Calculations on Rh₂ZnIn₂ [P4/mbm] with DFT (r2SCAN) yield a cell volume V of 172.0 Å³ and a number of atoms in the cell of 10.
Calculations on Ni₃Au [Fm-3m] with PET-OMat-S (machine-learned potential) yield a cell volume (Z = 4) of 202.1 Å³.
With LAK, we obtain for K₃SbS₄ [Cmc2₁] a volume of the conventional unit cell of 937.3 Å³, a number of formula units Z of 4 and a volume per atom of 29.29 Å³.
Calculations on La₂InO₂ [I4/mmm] with DFT-PBEsol yield a unit-cell volume (10 atoms) of 229.0 Å³ and a volume per atom of 22.90 Å³.
With DFT (r2SCAN), we obtain for hexagonal antiperovskite Ba₃SbN a unit-cell volume of 333.4 Å³ and a number of atoms in the cell of 10.
Calculations on AlGaMgO4 [R3m] with DFT-PBEsol yield a unit cell volume (hexagonal axes, Z = 3) of 217.0 Å³.
Calculations on Ca₄CdO₅ [R-3m] with r2SCAN+rVV10 yield a unit cell volume (hexagonal axes, 30 atoms) of 403.8 Å³.
With CHGNet 0.3.0 (machine-learned potential), we obtain for zinc-blende CdS [F-43m] a cell volume of 209.5 Å³, a number of formula units Z of 4 and a volume per atom of 26.19 Å³.
With DFT (r2SCAN), we obtain for Ca₆FeN₅ [P6₃/mcm] a volume of the unit cell of 407.0 Å³ and a number of atoms in the cell of 24.
With DFT-PBEsol, we obtain for Sc₂SnO₂ [I4/mmm] a conventional cell volume (10 atoms) of 166.3 Å³ and a volume per atom of 16.63 Å³.
Calculations on MgIn2S4 [Imma] with DFT (LDA) yield a cell volume of 597.5 Å³ and a number of formula units Z of 4.
Calculations on beta-SeO₂ with r2SCAN+rVV10 yield a conventional cell volume of 167.2 Å³, a number of atoms in the cell of 12 and a volume per atom of 13.93 Å³.
Calculations on SrCa2NSb [P4/mmm] with DFT (LDA) yield a unit cell volume of 115.6 Å³ and a number of formula units Z of 1.
With DFT (r2SCAN), we obtain for HfNiGa₄ [Cmcm] a unit cell volume of 372.7 Å³ and a number of formula units Z of 4.
Calculations on ZrSe2 [R-3m] with r2SCAN+rVV10 yield a unit cell volume (hexagonal axes) of 237.8 Å³ and a number of atoms in the cell of 9.
With DFT (r2SCAN), we obtain for VOs₃Rh₂ [P-62m] a volume of the conventional unit cell of 82.32 Å³ and a number of atoms in the cell of 6.
With DFT-PBEsol, we obtain for Rh₃Pt₆Zn₂Cd [C2/m] a unit cell volume of 348.6 Å³ and a number of formula units Z of 2.
With DFT (r2SCAN), we obtain for TaNb₄CN₄ [P3m1] a unit cell volume (10 atoms) of 109.6 Å³.
Calculations on LiTaF₆ [Fm-3m] with hybrid DFT (HSE06) yield a unit cell volume (32 atoms) of 487.0 Å³.
With DFT (r2SCAN), we obtain for Zn₃ScN₃ [P6₃/mmc] a volume of the unit cell of 159.5 Å³, a number of formula units Z of 2 and a volume per atom of 11.39 Å³.
Calculations on NaAsS2 [R-3m] with vdW-DF-cx yield a cell volume (hexagonal axes) of 247.4 Å³ and a number of formula units Z of 3.
With DFT (r2SCAN), we obtain for Be4ThN4 [Cmmm] a unit-cell volume (Z = 2) of 172.6 Å³.
With DFT (LDA), we obtain for ZrPtSe₄ [P2₁/m] a volume of the conventional unit cell (12 atoms) of 268.3 Å³.
Calculations on breathing pyrochlore LiGaCr₄O₈ with r2SCAN+U yield a volume of the conventional unit cell (56 atoms) of 562.8 Å³ and a volume per atom of 10.05 Å³.